{"compound": "(110) zinc-blende CSi surface", "system": "4.6 Å film, hydrogen-capped", "method": "HSE06@PBE", "calculated E_g^dir [eV]": 3.876, "measured": "bulk CSi (cubic, F-43m): smallest direct gap 6.0 eV (300 K)"}
{"compound": "ordered Ge0.25Si0.75", "space_group": "P3m1", "method": "PBEsol0", "calculated E_g^dir [eV]": 1.963}